Compound, Symmetry, System, Theory, Remark, Result
SrRh2Ga2, Fddd, -, HSE06 + SOC, -, intrinsic Seebeck coefficient at 300 K with DOS scattering 101 μV K⁻¹; intrinsic Seebeck coefficient at 600 K with DOS scattering 73 μV K⁻¹; intrinsic Seebeck coefficient at 900 K with DOS scattering 41 μV K⁻¹
monoclinic TaPd₂Pt₈, C2/m, -, r2SCAN meta-GGA, -, intraband plasma frequency 3.17 eV; RMS Fermi velocity 2.34 ×10⁵ m/s; λ × ρ0 13.7 ×10⁻¹⁶ Ω m²; minimum plasma energy ħω_p 2.93 eV; largest principal plasma frequency 3.34 eV; product of bulk resistivity and mean free path (ρ0λ) along the optimal axis 12.2 ×10⁻¹⁶ Ω m²
YGa3Al2, P-3m1, "(10-10) surface, 11.7 Å film", r2SCAN meta-GGA, -, average nearest-neighbor distance ⟨dNN⟩ 2.672 Å; distance between the top and bottom atomic planes of the slab 10.72 Å; minimum interatomic distance 2.522 Å
rhombohedral Ba₂Pt₆GaGe, R3̄m, "neutral Pt self-interstitial, 30-site supercell", HISS, -, average DOS within approximately ±0.4 eV of the Fermi level 0.293 states/eV per atom
tetragonal Pt₅InP, P4/mmm, -, r2SCAN meta-GGA, doubtful, bulk resistivity at room temperature 16.8 uOhm cm
orthorhombic Cs₃AsS₄, Pnma, Mo replacing As, r2SCAN+rVV10 with HSE06 band edges, -, "ZPL position for hole capture by a center of charge 0 1.95 eV; relaxation energy E_rel (hole capture, initial charge 0) 0.55 eV; mean phonon energy of the q → q + 1 hole-capture transition with q = 0 40 meV; lower limit on the Huang–Rhys factor for hole capture by a center of charge 0 13.5; classical hole capture barrier (q = 0) 0.91 eV; emission peak energy for radiative hole capture in charge state 0 1.41 eV"
orthorhombic Mn₃Al₄, Immm, -, r2SCAN meta-GGA, -, ΔHf -0.18 eV atom⁻¹
tetragonal Hg₂SnSe₄, I4̄2m, -, r2SCAN meta-GGA, -, r2SCAN band gap without spin-orbit coupling 0.65 eV
cubic Fr₂RbYbF₆, Fm3̄m, -, r2SCAN meta-GGA, -, mean atoms-in-molecules (AIM) basin volume for Fr 41.6 Å^3; mean atoms-in-molecules (AIM) basin volume for Rb 24.0 Å^3; mean atoms-in-molecules (AIM) basin volume for Yb 11.9 Å^3; mean atoms-in-molecules (AIM) basin volume for F 17.6 Å^3
hexagonal AcSeF, P6₃/mmc, -, r2SCAN meta-GGA, -, average electron effective mass 0.40 m_0
orthorhombic Ba₂Rh₅As₄, Fmmm, -, r2SCAN meta-GGA, -, absorptive part of the interband relative permittivity at 3 eV 10; absorptive part of the interband relative permittivity at 5 eV 6.0
rhombohedral Cs₆ZnCl₈, R3̄, -, HSE06 hybrid DFT, -, computed electronic band gap 5.77 eV
monoclinic Cs₂Tl₃Cl₅, C2/m, -, r2SCAN + SOC, -, r²SCAN bandgap including SOC 3.03 eV
monoclinic CoNiPd₃, P2₁/m, -, r2SCAN meta-GGA, -, mean atoms-in-molecules (AIM) basin volume for Co 10.7 Å^3; mean atoms-in-molecules (AIM) basin volume for Ni 11.2 Å^3; mean atoms-in-molecules (AIM) basin volume for Pd 15.1 Å^3
orthorhombic ReIr₂, Cmcm, -, r2SCAN meta-GGA, -, DOS(EF) 0.51 per eV per atom
In₀.₅Al₀.₅As₀.₉₃₇₅P₀.₀₆₂₅/In₀.₇₅Al₀.₂₅As₀.₁₂₅P₀.₈₇₅ interface grown on InP(001), -, -, HSE06 + SOC, -, CBM of In₀.₇₅Al₀.₂₅As₀.₁₂₅P₀.₈₇₅ relative to In₀.₅Al₀.₅As₀.₉₃₇₅P₀.₀₆₂₅ 0.028 eV; VBM of In₀.₅Al₀.₅As₀.₉₃₇₅P₀.₀₆₂₅ relative to In₀.₇₅Al₀.₂₅As₀.₁₂₅P₀.₈₇₅ 0.157 eV; computed band gap Eg of In₀.₅Al₀.₅As₀.₉₃₇₅P₀.₀₆₂₅ 1.471 eV; computed band gap Eg of In₀.₇₅Al₀.₂₅As₀.₁₂₅P₀.₈₇₅ 1.656 eV